First-principles data

1. Sr₂IrPdN₂ (Pmmm): GGA-PBEsol (remark: without LO-TO splitting) highest zone-center phonon 868 cm-1
2. CdZn₄O₂Te₃ (R3m): GGA-PBEsol (remark: without LO-TO splitting) highest zone-center phonon 510 cm-1
3. Ga5AlSb6 (P3m1): GGA-PBEsol (remark: without LO-TO splitting) highest zone-center phonon 319 cm-1
4. In4GaAl3As8 (I-4m2): r²SCAN (remark: without LO-TO splitting) highest zone-center phonon 346 cm-1
5. ZnAl2Se4 (I-42m), -2% biaxial strain in the (110) plane: HISS (remark: without LO-TO splitting) highest zone-center phonon 428 cm-1
6. LiAlS₂ (R3̄m): PBEsol+U (remark: without LO-TO splitting) highest zone-center phonon 600 cm-1
7. Zr₆ScGa₂O₃ (C2/m): MACE-MPA-0 (machine-learned potential) (remark: without LO-TO splitting) highest zone-center phonon 390 cm-1
8. LiIn2SbTe2 (I-4m2), -1.5% biaxial strain in the (110) plane: PET-OMAD-S (machine-learned potential) (remark: without LO-TO splitting) highest zone-center phonon 347 cm-1
9. Sc₃Ni₂₀B₆ (Fm3̄m): r²SCAN (remark: without LO-TO splitting) highest zone-center phonon 537 cm-1
10. Sr₃SiO (Imma): PET-OMAD-S (machine-learned potential) (remark: without LO-TO splitting) highest zone-center phonon 357 cm-1
11. Ca4SSe3 (Cmmm), -1.2% biaxial strain in the (001) plane: GGA-PBEsol (remark: without LO-TO splitting) highest zone-center phonon 270 cm-1
12. Ti₄AlSiN₂ (P6̄m2): PET-MAD-S 1.6 (machine-learned potential) (remark: without LO-TO splitting) highest zone-center phonon 579 cm-1
13. rock-salt BaTe (Fm3̄m), +3% biaxial strain in the (110) plane, other dimensions held: GGA-PBEsol (remark: without LO-TO splitting) highest zone-center phonon 88 cm-1
14. CdAl₄Sb₄Se (R3m): r²SCAN (remark: without LO-TO splitting) highest zone-center phonon 365 cm-1
15. FeGe₂ (I4/mcm): GGA-PBEsol (remark: without LO-TO splitting) highest zone-center phonon 309 cm-1
16. SnSi₅C₆ (P3m1), -0.8% biaxial strain in the (0001) plane: GGA-PBEsol (remark: without LO-TO splitting) highest zone-center phonon 930 cm-1